Heusler AlCu2Ti by HISS => average DOS within approximately ±0.4 eV of the Fermi level 0.301 states/eV per atom
tetragonal Pt5Zr3 [#123], titanium substitutional on zirconium (Ti_Zr) (14-fold site), 1/12 substitution by optPBE-vdW => average DOS within approximately ±0.4 eV of the Fermi level 0.492 states/eV per atom
hexagonal Cu11Ir [#189], under biaxial strain of -1.5% in the (11-20) plane by LDA => average DOS within approximately ±0.4 eV of the Fermi level 0.415 states/eV per atom
triclinic Pt5Se8Te2 [#2], antimony substitutional on selenium (Sb_Se) (site 1 of 4), 1/16 substitution by HSE06+D3(BJ) => average DOS within approximately ±0.4 eV of the Fermi level 0.148 states/eV per atom